Simulation summary

Compound & Functional & Mean hole mass [mₑ] \\
\hline
stannite Ag$_2$CdGeSe$_4$ & r²SCAN+rVV10, averaged at 300 K & 0.71 \\